DFT results

- orthorhombic AgCaI₅Rb₂ (Cmc2₁): r2SCAN+rVV10 Bader volume averaged over Rb sites 29.2 Å^3, Bader volume averaged over Ag sites 25.0 Å^3, Bader volume averaged over Ca sites 14.9 Å^3, Bader volume averaged over I sites 51.9 Å^3
- La2AuGaAl6 (P4mm): r2SCAN Bader volume averaged over La sites 23.2 Å^3, Bader volume averaged over Au sites 34.9 Å^3, Bader volume averaged over Ga sites 28.7 Å^3, Bader volume averaged over Al sites 16.3 Å^3
- hexagonal AlAu₆Ga₂ (P6̄2m): r2SCAN Bader volume averaged over Au sites 21.1 Å^3, Bader volume averaged over Ga sites 12.5 Å^3, Bader volume averaged over Al sites 5.8 Å^3
- BaYPd10 (Pmmm): r2SCAN Bader volume averaged over Ba sites 23.5 Å^3, Bader volume averaged over Y sites 15.7 Å^3, Bader volume averaged over Pd sites 18.3 Å^3
- monoclinic O₅SrTeZn (C2/c): r2SCAN Bader volume averaged over Sr sites 16.9 Å^3, Bader volume averaged over Zn sites 11.0 Å^3, Bader volume averaged over Te sites 8.5 Å^3, Bader volume averaged over O sites 14.4 Å^3
- YVGe (P4/nmm): r2SCAN Bader volume averaged over Y sites 17.4 Å^3, Bader volume averaged over V sites 13.6 Å^3, Bader volume averaged over Ge sites 27.4 Å^3
- monoclinic BBaScSe₄ (P2₁/m): r2SCAN Bader volume averaged over Ba sites 27.3 Å^3, Bader volume averaged over Sc sites 11.5 Å^3, Bader volume averaged over B sites 6.4 Å^3, Bader volume averaged over Se sites 31.2 Å^3
- Sr4SnS5 (I4): r2SCAN+rVV10 Bader volume averaged over Sr sites 18.8 Å^3, Bader volume averaged over Sn sites 24.6 Å^3, Bader volume averaged over S sites 33.9 Å^3
- rhombohedral Co₃CuMg₂ (R3̄m): r2SCAN Bader volume averaged over Mg sites 5.8 Å^3, Bader volume averaged over Co sites 17.3 Å^3, Bader volume averaged over Cu sites 17.3 Å^3
- cubic O₆PtSr₂Y (Fm3̄m): r2SCAN Bader volume averaged over Sr sites 17.5 Å^3, Bader volume averaged over Y sites 11.3 Å^3, Bader volume averaged over Pt sites 11.1 Å^3, Bader volume averaged over O sites 13.7 Å^3
- OsSe2 (Pa-3): r2SCAN Bader volume averaged over Os sites 16.8 Å^3, Bader volume averaged over Se sites 18.3 Å^3
- monoclinic C₃Ge₃Nb₂Sc₄ (C2/c): r2SCAN Bader volume averaged over Sc sites 10.5 Å^3, Bader volume averaged over Nb sites 13.5 Å^3, Bader volume averaged over Ge sites 24.8 Å^3, Bader volume averaged over C sites 14.9 Å^3
- rhombohedral La₃Na₄ScTe₈ (R3̄m): r2SCAN+rVV10 Bader volume averaged over Na sites 10.3 Å^3, Bader volume averaged over La sites 23.3 Å^3, Bader volume averaged over Sc sites 12.6 Å^3, Bader volume averaged over Te sites 50.2 Å^3
- orthorhombic AuCl₃Cs₄ (Cmmm): r2SCAN+rVV10 Bader volume averaged over Cs sites 39.9 Å^3, Bader volume averaged over Au sites 49.2 Å^3, Bader volume averaged over Cl sites 40.0 Å^3
- orthorhombic HfLiNpS₄ (Imma): r2SCAN Bader volume averaged over Li sites 4.2 Å^3, Bader volume averaged over Np sites 20.6 Å^3, Bader volume averaged over Hf sites 12.4 Å^3, Bader volume averaged over S sites 32.4 Å^3
- monoclinic PtSc₂Sn (P2₁/m): r2SCAN Bader volume averaged over Sc sites 11.6 Å^3, Bader volume averaged over Pt sites 29.9 Å^3, Bader volume averaged over Sn sites 30.0 Å^3
- triclinic C₆H₅AsN₂S₂ (P1̄): r2SCAN+rVV10 Bader volume averaged over C sites 11.4 Å^3, Bader volume averaged over H sites 6.4 Å^3, Bader volume averaged over As sites 22.3 Å^3, Bader volume averaged over N sites 16.9 Å^3, Bader volume averaged over S sites 21.4 Å^3
- Sc4AsTe3 (I4/mmm): r2SCAN Bader volume averaged over Sc sites 12.3 Å^3, Bader volume averaged over As sites 33.2 Å^3, Bader volume averaged over Te sites 37.6 Å^3
- Ta2NbRu3 (P4/mmm): r2SCAN Bader volume averaged over Ta sites 12.8 Å^3, Bader volume averaged over Nb sites 15.1 Å^3, Bader volume averaged over Ru sites 18.3 Å^3
- monoclinic InZnZr₄ (C2/m): r2SCAN Bader volume averaged over Zr sites 20.1 Å^3, Bader volume averaged over Zn sites 21.3 Å^3, Bader volume averaged over In sites 26.7 Å^3
- tetragonal ordered Mg₀.₅Zn₁.₅Zr (P4/mmm): r2SCAN Bader volume averaged over Mg sites 6.3 Å^3, Bader volume averaged over Zr sites 16.9 Å^3, Bader volume averaged over Zn sites 22.6 Å^3
- tetragonal DyGe₂Pd₂ (I4/mmm): r2SCAN Bader volume averaged over Dy sites 17.2 Å^3, Bader volume averaged over Pd sites 18.9 Å^3, Bader volume averaged over Ge sites 17.8 Å^3
- rhombohedral LiS₂Sb (R3̄): r2SCAN Bader volume averaged over Li sites 4.0 Å^3, Bader volume averaged over Sb sites 23.0 Å^3, Bader volume averaged over S sites 30.9 Å^3
- CsCa(N3)3·H2O (P-1): r2SCAN Bader volume averaged over Cs sites 36.8 Å^3, Bader volume averaged over Ca sites 12.3 Å^3, Bader volume averaged over O sites 18.9 Å^3, Bader volume averaged over N sites 15.2 Å^3, Bader volume averaged over H sites 2.0 Å^3
- Co2NiZn8 (Immm): r2SCAN Bader volume averaged over Co sites 13.2 Å^3, Bader volume averaged over Ni sites 13.2 Å^3, Bader volume averaged over Zn sites 13.1 Å^3
- orthorhombic AlY (Cmcm): r2SCAN Bader volume averaged over Y sites 18.6 Å^3, Bader volume averaged over Al sites 28.5 Å^3
- orthorhombic Ge₄HfSc (Amm2): r2SCAN Bader volume averaged over Sc sites 11.1 Å^3, Bader volume averaged over Hf sites 14.4 Å^3, Bader volume averaged over Ge sites 20.7 Å^3
- tetragonal Hf₆RuZn (I4/mmm): r2SCAN Bader volume averaged over Hf sites 19.1 Å^3, Bader volume averaged over Ru sites 24.3 Å^3, Bader volume averaged over Zn sites 17.9 Å^3
- orthorhombic Ba₆In₅Zn (Cmmm): r2SCAN Bader volume averaged over Ba sites 31.4 Å^3, Bader volume averaged over Zn sites 38.3 Å^3, Bader volume averaged over In sites 46.1 Å^3
- orthorhombic AsCa₂N₃ (Cmce): r2SCAN Bader volume averaged over Ca sites 12.3 Å^3, Bader volume averaged over As sites 9.2 Å^3, Bader volume averaged over N sites 16.2 Å^3
- C16H18CuO10 (P-1): r2SCAN+rVV10 Bader volume averaged over Cu sites 11.4 Å^3, Bader volume averaged over H sites 4.0 Å^3, Bader volume averaged over C sites 9.5 Å^3, Bader volume averaged over O sites 16.8 Å^3
- rhombohedral F₆MgRu (R3̄): r2SCAN Bader volume averaged over Mg sites 4.5 Å^3, Bader volume averaged over Ru sites 10.4 Å^3, Bader volume averaged over F sites 14.2 Å^3